Simulation summary

At the GFN1-xTB (tight binding) level, trigonal ZrSi5C6 (P3m1) shows a conventional cell volume of 146.3 Å³ and a number of atoms in the cell of 12.

According to MACE-MPA-0 (machine-learned potential), rhombohedral Zr3C2 (R-3m) has a conventional cell volume (hexagonal axes, 15 atoms) of 235.6 Å³.

According to DFT (PBEsol), B8 BaO has a volume of the unit cell of 80.60 Å³, a number of atoms in the cell of 4 and a volume per atom of 20.15 Å³.

At the rev-vdW-DF2 level, tetragonal PdNiGe (P4/nmm) shows a cell volume V (Z = 2) of 83.48 Å³.

According to PBE+D3(BJ), Sb2GaP2As (I-4m2) has a volume of the unit cell (12 atoms) of 312.2 Å³ and a volume per atom of 26.02 Å³.

According to DFT (PBEsol), rhombohedral TiO3 (R-3m) has a unit cell volume (hexagonal axes) of 168.1 Å³ and a number of formula units Z of 3.

At the DFT (LDA) level, orthorhombic Cd2ZnSeTe2 (Imm2) shows a unit cell volume (Z = 2) of 346.0 Å³ and a volume per atom of 28.83 Å³.

At the DFT (r2SCAN) level, ScNi3 (Pm-3m) shows a cell volume V (4 atoms) of 49.56 Å³.